Calculations on MoRe₃C₂ in P6̄m2, No. 187 with r2SCAN, from the Fermi surface yield a mean plasma frequency of 4.20 eV.
With r2SCAN+rVV10, from the Fermi surface, we obtain for Bi₄SeS₂ in R3̄m, No. 166 a mean plasma frequency of 1.33 eV.
Calculations on Mg2Zr2Ti in I4/mmm with r2SCAN, from the Fermi surface yield a mean plasma frequency of 3.42 eV.
With r2SCAN, from the Fermi surface, we obtain for Ta2WTc in Fm-3m a mean plasma frequency of 6.66 eV.
Calculations on Na12LiTl6 in R-3 with r2SCAN+rVV10, from the Fermi surface yield a mean plasma frequency of 2.28 eV.